Simulation summary

Cs2PdC2 [P-3m1, no. 164] (temperature: 600, bands: hse06, carriers: electrons, doping: 19) was studied in strained cells' stresses (r²SCAN+rVV10), where its longitudinal modulus, as AMSET was given it equals 52 GPa.
Within strained cells' stresses (r²SCAN), MgZn4Se5 [P3m1] is found to have a longitudinal modulus, as AMSET was given it of 95 GPa.
InSiSe3 [P-31m, no. 162] was studied in strained cells' stresses (r²SCAN+rVV10), where its longitudinal modulus, as AMSET was given it equals 58 GPa.
AgZn2GaS4 [I-4, no. 82] (temperature: 600, bands: hse06, carriers: holes, doping: 19) was studied in strained cells' stresses (r²SCAN+rVV10), where its longitudinal modulus, as AMSET was given it equals 114 GPa.
Within strained cells' stresses (r²SCAN+rVV10), MgIn2S4 [Fd-3m] is found to have a longitudinal modulus, as AMSET was given it of 111 GPa.
Within strained cells' stresses (r²SCAN+rVV10), Bi2AsS2 [C2/m, no. 12] is found to have a longitudinal modulus, as AMSET was given it of 69 GPa.
ordered MgSn0.5Ge0.5N2 [Pc, no. 7] (temperature: 900, bands: hse06, carriers: electrons, doping: 19) was studied in strained cells' stresses (r²SCAN), where its longitudinal modulus, as AMSET was given it equals 250 GPa.
KTlIn2Se4 [I422, no. 97] (temperature: 600, bands: hse06, carriers: electrons, doping: 19) was studied in strained cells' stresses (r²SCAN+rVV10), where its longitudinal modulus, as AMSET was given it equals 52 GPa.